First-principles data

TiSHCl (R3m, rhombohedral) by r2SCAN+D3(BJ) → formation energy -1.30 eV per atom
Na2InNpSe4 (P2/m), 237Np Mössbauer spectrum by r2SCAN+rVV10 → isomer shift against NpAl2 (Np) 18 mm/s
Mn5O8 (C2/m) by r2SCAN meta-GGA → shear modulus 59 GPa, Young's modulus 158 GPa
Al2GeSe (I-42d, tetragonal) by the RPA on formation and cohesion (on r2SCAN's orbitals) → formation energy by the RPA -0.52 eV per atom, cohesive energy by the RPA 3.69 eV per atom
La3Mg3PtIn2 (P-62m) by r2SCAN meta-GGA → states at the Fermi level 0.97 per eV per atom
Sn4Cu4Ce3 (Immm, orthorhombic) by r2SCAN meta-GGA → states at the Fermi level 0.37 per eV per atom
AuCrLu2C (P4/mmm, tetragonal), pressurized to 4 GPa by DFT (PBEsol) → density of states within about 0.2 eV of the Fermi level 0.497 states/eV per atom, spin polarisation near the Fermi level 16.25 %
Yb2O5C (Cmcm, orthorhombic) by r2SCAN meta-GGA → hole mass (along b) 6.3 m_e, hole mass (along a) 6.5 m_e, hole mass (along c) 32 m_e